When ThGe [Fm-3m] is calculated with DFT (r2SCAN), the mean E_vac for a set of vacancies is 3.58 eV.
When amorphous Ge46As11Se31S12 (at.%) is calculated with r2SCAN+rVV10 (remark: a learned potential made the glass), the isochoric specific heat capacity from harmonic phonons at 100 K is 0.232 J g⁻¹ K⁻¹, the isochoric specific heat capacity from harmonic phonons at 150 K is 0.285 J g⁻¹ K⁻¹, the isochoric specific heat capacity from harmonic phonons at 200 K is 0.312 J g⁻¹ K⁻¹, the isochoric specific heat capacity from harmonic phonons at 250 K is 0.326 J g⁻¹ K⁻¹, the isochoric specific heat capacity from harmonic phonons at 300 K is 0.335 J g⁻¹ K⁻¹ and the isochoric specific heat capacity from harmonic phonons at 400 K is 0.344 J g⁻¹ K⁻¹.
When amorphous ZnO-SnO2 (molar ratio 55:45) is calculated with r2SCAN+rVV10 (remark: a learned potential made the glass), the mass density is 6.230 g/cm³, the Young's modulus is 110.391 GPa, the ⟨CN_cation⟩ is 5.075, the average bond length d_avg is 2.041 angstrom and the energy of formation ΔE_f is -1.677 eV per atom.
When ZrTa6C3S6 [C2/m] is calculated with DFT (r2SCAN), the maximum ρλ over the transport axes is 44.3 ×10⁻¹⁶ Ω m².